First-principles data

r2SCAN+SOC run on rhombohedral ScPt₂Ga₄ (space group R3̄m) finished: unit-cell volume (hexagonal axes) = 347.1 Å³, number of atoms in the cell = 21
r²SCAN run on orthorhombic CsAlSiO₄ (space group Pnma) finished: unit-cell volume = 458.9 Å³, number of atoms in the cell = 28
r²SCAN run on orthorhombic TiNbZnSn (space group Pmmm) finished: unit-cell volume (4 atoms) = 69.24 Å³
r²SCAN run on monoclinic Ca₂Mg₃Au₂Ga (space group Cm) finished: unit-cell volume (16 atoms) = 363.4 Å³
r²SCAN run on Sr2LuInTe4 (space group P2/m) finished: unit-cell volume = 279.6 Å³, number of atoms in the cell = 8
r²SCAN run on monoclinic Au₃InGaSn (space group P2₁/m) finished: unit-cell volume (Z = 2) = 245.0 Å³, volume per atom = 20.42 Å³
r2SCAN+U run on triclinic Li₄V₅O₁₀ (space group P1) finished: unit-cell volume = 178.4 Å³, number of formula units Z = 1
rev-vdW-DF2 run on rhombohedral Ta₂VN₃ (space group R32) finished: unit-cell volume (hexagonal axes, Z = 3) = 182.6 Å³
RPBE run on purple plague (AuAl₂) (space group Fm3̄m) finished: unit-cell volume = 227.7 Å³, number of atoms in the cell = 12
r²SCAN run on O3-sodium cobalt oxide finished: unit-cell volume (hexagonal axes, Z = 3) = 111.1 Å³
PBEsol run on orthorhombic chromium ferrite (space group Imma) finished: unit-cell volume = 280.7 Å³, number of atoms in the cell = 28, volume per atom = 10.02 Å³
r2SCAN+rVV10 run on orthorhombic AgSe₃I (space group Pmna) finished: unit-cell volume (Z = 4) = 569.8 Å³
PET-OMat-S (machine-learned potential) run on cubic Au₇Pb (space group Fm3̄m) finished: unit-cell volume = 615.5 Å³, number of atoms in the cell = 32, volume per atom = 19.24 Å³
PBEsol run on epsilon-tricobalt nitride finished: unit-cell volume (Z = 2) = 73.80 Å³
r²SCAN run on trigonal Li₂Mg₆Cu (space group P3̄m1) finished: unit-cell volume = 173.9 Å³, number of formula units Z = 1
PET-OMat-S (machine-learned potential) run on tetragonal ZrNi₂In₅ (space group I4/mmm) finished: unit-cell volume (Z = 2) = 307.0 Å³, volume per atom = 19.19 Å³